First-principles data

Task: estimate the HSE12 result for WFe3Si2 [#123] (+0.75% uniaxial deformation along [100]) (remark: without LO-TO splitting).
Answer: maximum zone-center phonon frequency (no LO-TO splitting) 471 cm-1

Task: estimate the DFT-r2SCAN result for Ca2Ni4GaSi3 [#115].
Answer: compression modulus 116 GPa

Q: What does DFT-r2SCAN give for Y3Rh8Sb4 [#225] (remark: metallic, and in good metals electrons carry most of the heat)?
A: The B/G is 3.79, the longitudinal speed of sound is 4.70 km s⁻¹, the transverse acoustic velocity is 2.08 km s⁻¹, the vm is 2.35 km s⁻¹, the Debye temperature is 267 K and the κL,min is 0.72 W/m-K.

Q: What does an estimate of Ce³⁺'s light (r2SCAN+U ΔSCF and a learned potential's force constants) give for Sr3AlHO4 [#140]?
A: The predicted Stokes shift ΔS of the Ce³⁺ activator is 0.16 eV and the predicted full width at half maximum of each of the two Ce³⁺ emission sub-bands at 300 K is 183 meV.